Calculations on tetragonal Co1 La2 (I4/mcm) with r²SCAN yield a shear modulus of 17 GPa and a Young's modulus of 45 GPa.
Calculations on coffinite (USiO₄) with r2SCAN+U yield a mean Bader charge on uranium atoms of 2.75 e, a mean Bader charge on silicon atoms of 3.31 e and a mean Bader charge on oxygen atoms of -1.52 e.
Calculations on triclinic ordered CaSi₁.₅Ge₀.₅O₅ (P1̄) with HSE yield a calculated E_gap of 6.3 eV.
With r²SCAN, we obtain for cubic H6 K2 Pt1 (Fm3̄m) an atomic volume of 15 Å³ per atom.
With r2SCAN on a learned potential's paths, we obtain for Cu migration by the interstitial mechanism in kesterite Cu2ZnGeS4 (I-4) (charge: 1, path: the easiest) an activation barrier for hopping of 0.09 eV.
With r2SCAN+rVV10, we obtain for Cs2ScInBr6 (R-3) a calculated lowest direct bandgap of 2.37 eV.
Calculations on a germanium interstitial (Geᵢ) in orthorhombic Ge1 Mg2 S4 (Pnma) with r2SCAN with HSE06 band edges (remark: further charges may be stable) yield a zero-phonon line (ZPL) for hole capture at q = 0 of 2.12 eV, a lattice relaxation energy for hole capture by the 0 charge state of 1.02 eV, a free-to-bound emission peak (radiative hole capture, initial q = 0) of 1.10 eV and an emission linewidth at room temperature for hole capture by the 0 charge state of 0.55 eV.
With r2SCAN with HSE06 band edges, we obtain for Al on Si's site in LaSiBO5 (P31) (in the growth that favours it most) (remark: further charges may be stable) a charge-state +1 formation energy (EF at the VB maximum) of 2.08 eV, a charge-state 0 formation energy (EF at the VB maximum) of 1.85 eV and a charge-state -1 formation energy (EF at the VB maximum) of 3.07 eV.
Calculations on tetragonal Ca2 Cd1 N2 (I4/mmm) with r2SCANh yield a net magnetic moment μ of 0.0 Bohr magnetons per atom.
With r²SCAN, we obtain for tetragonal Au1 Mg2 Zn1 (P4/mmm) a Bader volume averaged over Mg sites of 6.0 Å3, a Bader volume averaged over Au sites of 31.0 Å3 and a Bader volume averaged over Zn sites of 26.7 Å3.
With HSE, we obtain for monoclinic La5 Nb2 O12 (C2/m) (uniaxial strain ∥ [100]: +2.25%) a calculated E_gap of 0.0 eV.
With r²SCAN, we obtain for orthorhombic Cu1 Hf1 Mn1 S4 (Imma) (at T = 300 K) a lattice heat conductivity of 3.8 W/m-K, a lattice contribution to thermal conductivity in the isotopically pure limit of 3.8 W/m-K, a lattice thermal conductivity of a polycrystal with 100 nm grains of 2.0 W/m-K, a thermal diffusivity of the lattice of 1.9 mm²/s, an isochoric heat capacity per unit volume of 1.99 MJ/(m³ K) and a heat-capacity-weighted anharmonic phonon linewidth as a percentage of frequency of 3.1.
With r²SCAN, we obtain for MnCo6As4 (P-6m2) a magnetisation μ0M of 0.63 T and a spin polarization at the Fermi level of 0.0 %.
With GGA-PBEsol, we obtain for SrCaYAgSe4 (P2/m) (+1.6% biaxial strain in the (001) plane) a calculated E_gap of 0.8 eV.
Calculations on monoclinic Ag3 Al1 Ca3 (C2/m) with r²SCAN yield a ħω_p of 3.30 eV, a Fermi velocity vF (rms) of 4.13 ×10⁵ m/s, a product of resistivity and mean free path of 20.6 ×10⁻¹⁶ Ω m², a minimum unscreened plasma frequency of 2.34 eV, a largest principal plasma frequency of 3.87 eV and a ρλ along the most favorable axis of 15.4 ×10⁻¹⁶ Ω m².
Calculations on CeRhAs (Pnma) with HSEsol yield a heat of formation of -1.4 eV/atom.